DFT results

Crystal  Space group  Method  Hole density of states mass [m_e]  Effective density of valence states at 300 K [per cm³]  Distance to the next valence band [eV]
HfSnS4  #12  r²SCAN+rVV10  2.5  9.8e+19  0.13
BaGe2Br6  C2/m  r²SCAN+rVV10  4.3  2.2e+20  0.03